Simulation summary

Formula	Space group	Theory	net magnetization [Bohr magnetons per atom]
Ba3SrRh2O9	P-3m1	WC	0.3
CsCo(SeO4)2	P-1	r2SCAN+U	0.3